DFT results

r2SCAN meta-GGA gives ordered Mg0.75Zn0.25O (space group No. 123) a root-mean-square displacement of Mg along one axis at 298 K of 0.065 Å, a root-mean-square displacement of Zn along one axis at 298 K of 0.067 Å and a root-mean-square displacement of O along one axis at 298 K of 0.065 Å.
HSE06 with spin–orbit coupling predicts that CaIrIn4 (space group No. 51) has a σcc/τ at zero doping and T = 300 K of 210 ×10¹⁸ per Ω m s, a σcc/τ at zero doping and T = 600 K of 210 ×10¹⁸ per Ω m s and a σcc/τ at zero doping and T = 900 K of 200 ×10¹⁸ per Ω m s.